Calculated properties

At the r2SCAN meta-GGA level, Li₅OsO₆ (C2/m) shows a distance to the next valence band of its spin of 1.34 eV. According to r2SCAN meta-GGA, LiNpO2(PO4) (P-1) has a distance to the next valence band of its spin of 0.00 eV and a distance to the valence top of the other spin of 0.71 eV. According to r²SCAN+rVV10, Fr₂AgCmBr₆ (Fm-3m) has a distance to the next valence band of its spin of 0.00 eV. According to r²SCAN+U, Ba3Ti2MoO9 (C2/m) has a distance to the next valence band of its spin of 0.01 eV. According to r2SCAN meta-GGA, K₂Eu(CO₃)₂ (R-3m) has a distance to the next valence band of its spin of 0.00 eV. According to r²SCAN+U, V₂SiO₄ (Pnma) has a distance to the next valence band of its spin of 0.00 eV. According to r²SCAN+rVV10, Li₃YPu₂Te₆ (C2/m) has a distance to the next valence band of its spin of 0.15 eV. At the r2SCAN meta-GGA level, Mg₅MnSe₆ (C2/m) shows a distance to the next valence band of its spin of 0.05 eV. At the r²SCAN+U level, Fe₂Ti₂O₇ (C2/m) shows a distance to the next valence band of its spin of 0.08 eV. According to r²SCAN+U, ZnNiGe₂O₆ (P2₁/c) has a distance to the next valence band of its spin of 0.07 eV. According to r2SCAN meta-GGA, Ag2PdF8 (C2/m) has a distance to the next valence band of its spin of 0.00 eV. According to r2SCAN meta-GGA, GdMgCuAs₂ (P3m1) has a distance to the next valence band of its spin of 0.00 eV. At the r2SCAN meta-GGA level, Ba2GdAmO6 (Fm-3m) shows a distance to the next valence band of its spin of 0.07 eV. According to r2SCAN meta-GGA, Na₃WH₈ (I-42m) has a distance to the next valence band of its spin of 1.80 eV. According to r²SCAN+rVV10, TlGdZnS3 (Cmcm) has a distance to the next valence band of its spin of 0.45 eV. According to r2SCAN meta-GGA, Sr₈Ni₃N₈ (C2/m) has a distance to the next valence band of its spin of 0.00 eV. At the r2SCAN meta-GGA level, NaTlPdF₆ (P4₂nm) shows a distance to the next valence band of its spin of 0.00 eV. At the r²SCAN+U level, NiFe5(PO4)6 (P1) shows a distance to the next valence band of its spin of 0.00 eV. At the r²SCAN+U level, SrMnSi₄O₁₀ (P4/ncc) shows a distance to the next valence band of its spin of 0.00 eV. At the r²SCAN+rVV10 level, AuGa2Cl8 (C2/m) shows a distance to the next valence band of its spin of 0.96 eV. At the r2SCAN meta-GGA level, PtRhF₆ (P-1) shows a distance to the next valence band of its spin of 0.05 eV. According to r2SCAN meta-GGA, Li₃PdF₆ (R-3) has a distance to the next valence band of its spin of 0.00 eV and a distance to the valence top of the other spin of 0.55 eV. At the r²SCAN+U+rVV10 level, Cs2Ag2MnBr6 (R-3m) shows a distance to the next valence band of its spin of 0.10 eV. According to r²SCAN+rVV10, Cs₂LiGdAt₆ (Fm-3m) has a distance to the next valence band of its spin of 0.00 eV.